DFT results

ZrVO4 (P-4m2) by vdW-DF-cx → cell volume V (Z = 1) 61.24 Å³
B2 NiMn (Pm-3m) by AM05 → conventional cell volume (Z = 1) 23.55 Å³, volume per atom 11.78 Å³